Simulation summary

According to HSE06 hybrid DFT, B2MoO6 (C2) has a cell volume of 995.2 Å³ and a number of atoms in the cell of 54.
According to PET-MAD-S 1.6 (machine-learned potential), InN2Sc (R-3m) has a cell volume (hexagonal axes, 24 atoms) of 285.5 Å³ and a volume per atom of 11.90 Å³.